Simulation summary

Calculations on Sr$_{2}$RuNbO$_{6}$ (space group P2$_{1}$/c) with r2SCAN meta-GGA yield a max. atomic moment of 0.62 Bohr magnetons, a saturation magnetic polarisation J$_{s}$ of 0.09 T and a min(E$_{non}$-FM) − E$_{FM}$ of 21 meV per magnetic atom.
Calculations on Ca$_{3}$Co$_{2}$O$_{7}$ (space group Cmc2$_{1}$) with r2SCAN meta-GGA yield a max. atomic moment of 0.87 Bohr magnetons, a saturation magnetic polarisation J$_{s}$ of 0.00 T and a min(E$_{non}$-FM) − E$_{FM}$ of -6 meV per magnetic atom.